[AMSET without the carriers' screening of phonons (r2SCAN's bands fitted to HSE06's, with spin-orbit coupling)] zinc telluride: hole mobility at 900 K (AMSET) = 27 cm2/V·s, maximum p-type power factor at 900 K from AMSET = 20.4 μW/(cm K²), S (AMSET, p = 10¹⁹ cm⁻³, T = 900 K) = 414 μV/K, ZT_max (p-type, T = 900 K, κ_ph assumed) = 0.97, hole drift mobility along the second-best axis at T = 900 K from AMSET = 27 cm2/V·s, 1/τ_POP (holes, pure crystal, 900 K) = 118.6 per ps